Within r2SCAN, LiZrSe2 (P-3m1, trigonal) is found to have an energy above hull of 15 meV/atom, a cohesive energy of 4.63 eV/atom, a states at Fermi level of 0.40 per eV per atom, an unenhanced Sommerfeld coefficient of 3.76 mJ/(mol K²) and a density of 5.26 g/cm³.
Within r2SCAN, La4Pt3 (R-3c, rhombohedral) is found to have an energy above hull of 0.0 meV/atom, a cohesive energy of 5.81 eV/atom, a states at Fermi level of 0.82 per eV per atom, an unenhanced Sommerfeld coefficient of 13.58 mJ/(mol K²), a density of 9.70 g/cm³ and a formation energy with spin-orbit coupling of -1.094 eV/atom.
Y5Fe2S2 (Cmcm) was studied in r2SCAN, where its energy above hull equals 154 meV/atom, its cohesive energy equals 4.84 eV/atom, its states at Fermi level equals 0.56 per eV per atom, its unenhanced Sommerfeld coefficient equals 11.88 mJ/(mol K²) and its density equals 5.18 g/cm³.
GdTl3 (Pm-3m, cubic) was studied in r2SCAN, where its energy above hull equals 0.0 meV/atom, its cohesive energy equals 2.87 eV/atom, its states at Fermi level equals 0.52 per eV per atom, its unenhanced Sommerfeld coefficient equals 4.92 mJ/(mol K²), its density equals 11.94 g/cm³ and its formation energy with spin-orbit coupling equals -0.345 eV/atom. When it is measured, the formation enthalpy is -35.22 kcal/mol (AuCu3 type, 298 K, DTA).
Within r2SCAN, Rh5AgZn6 (Immm, orthorhombic) is found to have an energy above hull of 0.0 meV/atom, a cohesive energy of 3.66 eV/atom, a states at Fermi level of 0.38 per eV per atom, an unenhanced Sommerfeld coefficient of 10.8 mJ/(mol K²) and a density of 10.35 g/cm³.
Within r2SCAN, Hf3NbZn8 (R3m, rhombohedral) is found to have an energy above hull of 9 meV/atom, a cohesive energy of 3.37 eV/atom, a states at Fermi level of 0.48 per eV per atom, an unenhanced Sommerfeld coefficient of 13.7 mJ/(mol K²), a density of 10.11 g/cm³ and a formation energy with spin-orbit coupling of -0.264 eV/atom.
Within r2SCAN, Mg2PdIn (P63/mmc, hexagonal) is found to have an energy above hull of 0.0 meV/atom, a cohesive energy of 2.94 eV/atom, a states at Fermi level of 0.34 per eV per atom, an unenhanced Sommerfeld coefficient of 3.24 mJ/(mol K²) and a density of 5.66 g/cm³.
TiMnRh6 (P4/mmm, tetragonal) was studied in r2SCAN, where its energy above hull equals 4 meV/atom, its cohesive energy equals 5.52 eV/atom, its states at Fermi level equals 0.86 per eV per atom, its unenhanced Sommerfeld coefficient equals 16.16 mJ/(mol K²) and its density equals 10.78 g/cm³.
CdTl2GePo4 (I-42m, tetragonal) was studied in r2SCAN+rVV10, where its energy above hull equals 0.0 meV/atom, its cohesive energy equals 2.68 eV/atom, its states at Fermi level equals 0.011 per eV per atom, its unenhanced Sommerfeld coefficient equals 0.24 mJ/(mol K²), its density equals 8.92 g/cm³ and its formation energy with spin-orbit coupling equals -0.117 eV/atom.
Within r2SCAN, TaW3Mo8 (Immm) is found to have an energy above hull of 3 meV/atom, a cohesive energy of 6.46 eV/atom, a states at Fermi level of 0.47 per eV per atom, an unenhanced Sommerfeld coefficient of 13.3 mJ/(mol K²), a density of 13.08 g/cm³ and a formation energy with spin-orbit coupling of -0.047 eV/atom.
Zn8Si (I4/mmm, tetragonal) was studied in r2SCAN, where its energy above hull equals 114 meV/atom, its cohesive energy equals 1.71 eV/atom, its states at Fermi level equals 0.28 per eV per atom, its unenhanced Sommerfeld coefficient equals 5.94 mJ/(mol K²) and its density equals 7.03 g/cm³.
FrPu2F8 (C2/m, monoclinic) was studied in r2SCAN, where its energy above hull equals 0.0 meV/atom, its states at Fermi level equals 0.76 per eV per atom, its unenhanced Sommerfeld coefficient equals 19.8 mJ/(mol K²), its density equals 7.79 g/cm³ and its formation energy with spin-orbit coupling equals -3.887 eV/atom.
Within r2SCAN, Ti8ZnSb2 (C2/m) is found to have an energy above hull of 85 meV/atom, a cohesive energy of 4.29 eV/atom, a states at Fermi level of 0.66 per eV per atom, an unenhanced Sommerfeld coefficient of 17.1 mJ/(mol K²), a density of 5.83 g/cm³ and a formation energy with spin-orbit coupling of -0.286 eV/atom.
Rb2ThPuSe4 (P2/m, monoclinic) was studied in r2SCAN+rVV10, where its energy above hull equals 24 meV/atom, its cohesive energy equals 4.64 eV/atom, its states at Fermi level equals 0.33 per eV per atom, its unenhanced Sommerfeld coefficient equals 6.32 mJ/(mol K²), its density equals 6.24 g/cm³ and its formation energy with spin-orbit coupling equals -1.802 eV/atom.
Within r2SCAN+U, Cu2V3Sb(PO4)6 (P1, triclinic) is found to have an energy above hull of 27 meV/atom, a states at Fermi level of 0.28 per eV per atom, an unenhanced Sommerfeld coefficient of 23.8 mJ/(mol K²), a density of 3.61 g/cm³ and a formation energy with spin-orbit coupling of -2.239 eV/atom.
Mg3Ru2 (P4132, cubic) was studied in r2SCAN, where its energy above hull equals 0.0 meV/atom, its cohesive energy equals 3.68 eV/atom, its states at Fermi level equals 0.36 per eV per atom, its unenhanced Sommerfeld coefficient equals 4.30 mJ/(mol K²) and its density equals 5.53 g/cm³.